Calculated properties

Compound  Space group  Case  Functional  Remark  Result
tetragonal SrH4N2  #141  (110) surface plane, 9.6-Å-thick slab  r²SCAN  -  γ_surf 0.38 J m⁻²
orthorhombic Ce3PdS6 (cerium palladium sulfide)  #36  -  r²SCAN  -  NN Pd–S separation 2.38 Å; NN Ce–S separation 2.73 Å
cubic double perovskite Cs2AgFeBr6  -  -  r2SCAN with spin–orbit coupling  -  Ag orbital magnetic moment (spin quantization axis along c) 0.003 Bohr magnetons; orbital magnetic moment of silver with spins along the a axis 0.001 Bohr magnetons
orthorhombic CuSbTe3  #36  -  optB86b-vdW  doubtful: it includes the strain energy of another functional's geometry  E_form 0.00 eV/atom
monoclinic AuGeAs  #5  point defect V_Ge, at the defect's most favorable μ limit  r2SCAN with HSE06 band edges  further charges may be stable  ΔEf(q = 0) with the Fermi energy at the VBM 1.96 eV; ΔEf(q = -1) with the Fermi energy at the VBM 2.36 eV; ΔEf(q = -2) with the Fermi energy at the VBM 2.87 eV; ΔEf(q = -3) with the Fermi energy at the VBM 3.74 eV; ΔEf(q = -4) with the Fermi energy at the VBM 4.70 eV
trigonal intermetallic Y2Pd6In  #164  -  HSE06  -  mean atomic volume 18.9 Å^3/atom
BaN  C2/m  -  r2SCAN+rVV10  -  calculated smallest direct gap 0.76 eV
Y2Ru3Ga4  Fmmm  -  r²SCAN  metallic, and in good metals electrons carry most of the heat  K/μ 2.98; longitudinal wave velocity 4.58 km/s; shear-wave speed cs 2.20 km/s; mean sound speed 2.48 km/s; Debye temperature (ΘD) 282 K; minimum lattice thermal conductivity 0.73 W/m·K
tetragonal intermetallic Ti3CoPd2  #123  -  r²SCAN  -  second-order elastic constant C11 192 GPa; second-order elastic constant C12 114 GPa; second-order elastic constant C13 145 GPa; second-order elastic constant C33 221 GPa; second-order elastic constant C44 67.8 GPa; second-order elastic constant C66 55.5 GPa
trigonal Ba3OS2  #164  -  r2SCAN and r2SCAN+rVV10  -  static relative permittivity 25.1
monoclinic MgCrSi2O6  #15  -  r2SCAN+U  -  hull distance 80 meV/atom; theoretical density 3.56 g/cm^3
cubic intermetallic Y4Rh7Sn6  #229  -  r²SCAN  -  modulus of rigidity 72.1 GPa; Young's modulus 182 GPa; lateral contraction ratio ν 0.26; theoretical density 8.91 g/cm^3; bulk modulus under hydrostatic loading 127 GPa; Ranganathan–Ostoja-Starzewski anisotropy index 0.02
orthorhombic potassium tetrathiovanadate (K3VS4)  #62  -  r2SCAN+rVV10  -  conduction-band effective mass along a 2.1 m_e; electron effective mass me* along the c direction 3.5 m_e; electron effective mass along b 4.4 m_e
rhombohedral CsLaCo2Br8 (cesium lanthanum cobalt bromide)  #148  -  r2SCAN+U+rVV10 shifted to the HSE06 gap  -  static index of refraction (electronic only) 1.84; high-frequency relative permittivity 3.39; index of refraction n for 589 nm light 1.89; Δn (long-wavelength limit) 0.029; double refraction for 589 nm light 0.037; Abbe no. 26
monoclinic NaNF  #14  -  r²SCAN  -  electron effective mass me* along the c direction 1.7 m_e; electron effective mass along b 4.0 m_e
TlIO4  I41/a  at 300 K  r²SCAN  -  median mean free path (MFP) of heat-conducting phonons 7.2 nm; v_median of heat-carrying phonons 1.3 km/s; median lifetime of heat-carrying phonons 4.7 ps
Ca2VO3  P-3m1  -  r2SCAN+U  -  E_form -2.90 eV/atom
AgZn2InSe4  I-42m  -  AFQMC on cohesion (with the RPA's size correction)  -  auxiliary-field QMC cohesive energy E_coh 3.02 eV/atom; correlation share of E_coh 43 %
γ-germanium nitride  -  point defect Ge_i, at the chemical potentials of the host's decomposition phases  r2SCAN with HSE06 band edges  further charges may be stable  ΔEf(q = +2) with the Fermi energy at the VBM 3.64 eV; ΔEf(q = +1) with the Fermi energy at the VBM 6.77 eV; ΔEf(q = 0) with the Fermi energy at the VBM 8.99 eV
hexagonal cesium nickel fluoride  #194  -  r2SCAN+U  -  high-frequency edge of the phonon DOS 460 cm-1; phonon band centre 222 cm-1; Debye temperature from the mean phonon frequency 427 K; largest phonon DOS gap 12 cm-1; zero-point energy 41.4 meV/atom; specific heat at constant volume at 298 K 0.445 J/g·K
monoclinic silver metaborate (AgBO2)  #9  (010) surface plane, top layer Ag, then O  r²SCAN  -  azimuthally averaged tensile surface stress 0.3 N/m
tetragonal LaPdSi (lanthanum palladium silicide)  #109  -  r²SCAN  -  a-axis plasma energy 3.4 eV; Drude plasma energy ħω_p in the c direction 2.6 eV
monoclinic Sb4S5  #4  -  r²SCAN  -  ion-clamped dielectric constant (r²SCAN) 7.05
tetragonal NdAuSb2 (neodymium gold antimonide)  #129  -  r2SCAN+rVV10  -  average atomic basin volume of neodymium from Bader analysis 20.4 Å³; average atomic basin volume of gold from Bader analysis 22.1 Å³; average atomic basin volume of antimony from Bader analysis 28.9 Å³
tetragonal Cu3AlS4 (copper aluminum sulfide)  #121  -  r²SCAN  -  calculated E_gap 0.00 eV
BaAgB9O15  R3c  -  r²SCAN  -  average atomic basin volume of silver from Bader analysis 21.3 Å³; average atomic basin volume of barium from Bader analysis 25.9 Å³; average atomic basin volume of boron from Bader analysis 1.5 Å³; average atomic basin volume of oxygen from Bader analysis 16.2 Å³
PbS  Cmcm  -  r2SCAN with spin–orbit coupling  The undoped crystal's own electrons and holes change the coefficient by 10 μV/K or more up to 10¹⁸ per cm³ at 900 K, and the second set's often at heavier doping and lower temperature too. Those values hang on the gap, and on giving electrons and holes the same relaxation time. r2SCAN usually makes a gap too narrow. HSE06 gives these bands a gap of 1.29 eV  S_undoped(600 K) with DOS scattering 198 μV/K; S_undoped(900 K) with DOS scattering 105 μV/K
P6/mmm ZrB2(0001) on F-43m InP(111)B  -  -  r2SCAN+rVV10  this method failed a lab check: work of separation  work of separation 3.72 J m⁻²
trigonal Ge2Ga2Se5  #164  -  MS2  -  near-Fermi-level density of states (DOS, window half-width ≈ 0.2 eV) 0.155 states/eV per atom
hexagonal La2Ni2I (lanthanum nickel iodide)  #187  -  r2SCAN+rVV10  -  real part of the dielectric function at 633 nm 2.4; imaginary permittivity ε″ at 633 nm 11
tetragonal Ba3LaLu2ScO9  #107  -  HSE06  -  HSE06 lattice thermal conductivity in the a direction at 300 K from the phonon BTE 2.48 W/m·K; b-axis lattice thermal conductivity at 300 K (HSE06, phonon BTE) 2.48 W/m·K; phonon thermal conductivity along c at 300 K from Boltzmann transport calculations with the HSE06 hybrid functional 1.21 W/m·K; Λ50 at 300 K (phonon BTE, HSE06) 7.5 nm; average isotopically pure lattice thermal conductivity at 300 K (BTE, HSE06) 2.06 W/m·K; 4ph share of the total scattering rate of heat-carrying phonons at 300 K (HSE06 phonon BTE) 22.2 %
PbCdI4  C2/m  -  r2SCAN+rVV10  -  hull distance 16 meV/atom; energy of cohesion 2.41 eV/atom; theoretical density 5.82 g/cm^3; DFT+SOC formation energy -0.655 eV/atom